Simulation summary

Within r2SCAN+rVV10, a NiMnSb(110)/CdSnAs2(110) stack is found to have a shortest distance across of 2.33 Å and an interface dipole of -0.02 eV.